Computed values

Crystal	Functional	Remark	Valence offset (film less substrate) [eV]	Conduction offset (film less substrate) [eV]
F-43m ZnS(110) on Fm-3m BaO(100)	r2SCAN+rVV10 with HSE06 band edges	-	-0.747	-0.570
cubic InSb(111)A on top of cubic ZrO₂(111)	r2SCAN+rVV10 with HSE06 band edges	-	4.17	-0.73
I-42d CuAlS2(110) on Fd-3m Si(110), fit 2	r2SCAN+rVV10 with HSE06 band edges	-	-1.24	0.783
cubic GeTe(110) on top of cubic La₂Hf₂O₇(110)	r2SCAN+rVV10 with HSE06 band edges	-	3.23	-2.40
orthorhombic perovskite BaTiO₃(010) on top of cubic CuBr(110)	r2SCAN+rVV10 with HSE06 band edges	-	-2.33	-0.997
t-ZrO₂(101) on top of orthorhombic CaSO₄(100)	r2SCAN+rVV10 with HSE06 band edges	-	0.17	-2.35
t-HfO₂(001) on top of tetragonal Ca₂ZnN₂(001)	r2SCAN+rVV10 with HSE06 band edges	-	-5.35	-0.646
rhombohedral BaTiO₃(112̄0) on top of orthorhombic KAuO₂(010)	r2SCAN+rVV10 with HSE06 band edges	-	-0.933	-0.166
monoclinic SrGa₄O₇(110) on top of rhombohedral Ba₂NF(101̄4)	r2SCAN+rVV10 with HSE06 band edges	-	-3.27	-0.74
stannite-type Cu₂CdSnTe₄(101) on top of monoclinic Ba₂TiO₄(010)	r2SCAN+rVV10 with HSE06 band edges	-	2.24	-3.02
tetragonal BaWO₄(001) on top of orthorhombic Sb₂S₃(100)	r2SCAN+rVV10 with HSE06 band edges	-	-2.35	2.08
cubic BaTe(100) on top of anosovite-type Ta₃N₅(001)	r2SCAN+rVV10 with HSE06 band edges	-	0.858	0.666
monoclinic Sc₂Si₂O₇(110) on top of cubic Si(111)	r2SCAN+rVV10 with HSE06 band edges	-	-3.93	1.34
tetragonal AlGaAs₂(112) [zincblende (110)] on top of tetragonal CuGaSe₂(110), coincidence cell 2	r2SCAN+rVV10 with dielectric-dependent hybrid r2SCAN band edges	not checked against measurements	-0.03	0.51
cubic GaP(111)A on top of cubic GaAs(111)B, coincidence cell 4	HSE06	not checked against measurements	-0.51	0.37
rhombohedral BaNiF₆(112̄0) on top of monoclinic NdCuS₂(001)	r2SCAN+rVV10 with HSE06 band edges	4f levels left out	-3.17	-1.26